Computed values

ZrGe2C3 (Imm2, no. 44)
functional: PBEsol
cell volume: 159.9 Å³
number of atoms in the cell: 12
volume per atom: 13.32 Å³

AlMn8Nb3 (P3m1, no. 156)
functional: PBE
unit cell volume (Z = 1): 154.4 Å³

aluminum niobate (P2/c, no. 13)
functional: PET-OMAD-S (machine-learned potential)
volume of the conventional unit cell (12 atoms): 120.4 Å³

MgSr2Sb2 (Cmc21, no. 36)
functional: WC
cell volume: 667.7 Å³
number of formula units Z: 4

Cu3AgSi2S2Se4 (P1)
functional: PBEsol
volume of the unit cell (12 atoms): 238.2 Å³

chalcopyrite cadmium germanium arsenide
functional: HSE06
cell volume (16 atoms): 405.1 Å³
volume per atom: 25.32 Å³

PdRa2O3 (Immm, no. 71)
functional: PET-MAD-S 1.6 (machine-learned potential)
unit cell volume: 223.7 Å³
number of formula units Z: 2

MoTi3CN (Amm2)
functional: SOGGA
unit-cell volume: 146.7 Å³
number of formula units Z: 2

TiZrSr2O6 (P4mm, no. 99)
functional: vdW-DF-C09
conventional cell volume: 130.8 Å³
number of formula units Z: 1

SrSnO3 (P3m1)
functional: PBE
volume of the conventional unit cell: 71.22 Å³
number of formula units Z: 1
volume per atom: 14.24 Å³

Sc6Be3Si8 (P-62m)
functional: r²SCAN
volume of the unit cell (Z = 1): 272.2 Å³
volume per atom: 16.01 Å³

PbSi4C (Imm2, no. 44)
functional: PET-OMat-S (machine-learned potential)
unit cell volume: 234.9 Å³
number of formula units Z: 2